{"formula": "jeppeite (K₂Ti₆O₁₃)", "xc": "r2SCAN+rVV10", "cohesive energy [eV per atom]": 6.50}
{"formula": "wurtzite CdSe", "sg": "P63mc", "xc": "r2SCAN", "cohesive energy [eV per atom]": 2.56, "experimental value": "cohesive energy 2.46 eV per atom (Born-Haber cycle)"}
{"formula": "Pb₅(PO₄)₃Cl", "sg": "#176", "xc": "r2SCAN", "cohesive energy [eV per atom]": 4.88}